First-principles data

Task: estimate the r2SCAN with HSE06 band edges result for interstitial H in Sr2Bi2O7 (space group Imma).
Answer: transition level below conduction band (+1/0) 0.01 eV

Q: What does r2SCAN with HSE06 band edges give for an Al-for-Si substitution (Al_{Si}) in orthorhombic BaSi₂O₅?
A: The transition level below conduction band (+1/0) is 6.51 eV, the transition level above valence band (0/-1) is 1.68 eV and the transition level below conduction band (0/-1) is 4.92 eV.